Calculated properties

r²SCAN+rVV10 predicts that Sn5Ge3Br16 in Cm has an energy above hull of 46 meV/atom, a cohesive energy of 2.90 eV/atom, a density of 4.30 g/cm³ and a formation energy with spin-orbit coupling of -0.677 eV/atom.